{"compound": "ordered In0.5Ga0.5P", "space_group": "P3m1", "method": "PET-OMat-S (machine-learned potential)", "cell volume V (4 atoms) [Å³]": 94.59}
{"compound": "V3CrMn4", "space_group": "P4/mmm", "method": "r²SCAN", "cell volume [Å³]": 108.6, "number of formula units Z": 1}
{"compound": "LiCsSO4", "space_group": "Pnma", "method": "revPBE", "conventional cell volume [Å³]": 512.1, "number of formula units Z": 4, "volume per atom [Å³]": 18.29}
{"compound": "Y3NdS6", "space_group": "P21/m", "method": "MACE-MPA-0+D3(BJ) (machine-learned potential)", "unit-cell volume [Å³]": 462.5, "number of atoms in the cell": 20, "volume per atom [Å³]": 23.13}
{"compound": "ErGa3", "space_group": "Pm-3m", "method": "AM05+U", "unit-cell volume (4 atoms) [Å³]": 72.41}
{"compound": "Hf2Pt2ZnCd", "space_group": "P-1", "method": "GGA-PBEsol", "unit cell volume [Å³]": 104.8, "number of formula units Z": 1}
{"compound": "Ti3NbSi2Ge2", "space_group": "Pm", "method": "GGA-PBE", "volume of the conventional unit cell (8 atoms) [Å³]": 126.0}
{"compound": "BiAuInAg9", "space_group": "P3m1", "method": "AM05", "unit cell volume [Å³]": 219.2, "number of atoms in the cell": 12}
{"compound": "cubic BP", "method": "r2SCAN+rVV10", "cell volume V [Å³]": 93.04, "number of atoms in the cell": 8, "volume per atom [Å³]": 11.63}
{"compound": "Ni4Zr3Ti", "space_group": "Pmmm", "method": "GGA-PBEsol", "unit-cell volume [Å³]": 121.8, "number of formula units Z": 1}
{"compound": "Bi2O2Se", "space_group": "I4/mmm", "method": "GGA-PBEsol", "unit cell volume (10 atoms) [Å³]": 182.7}
{"compound": "GaIn3S2Te4", "space_group": "P1", "method": "GGA-PBEsol", "cell volume V [Å³]": 315.1, "number of formula units Z": 1}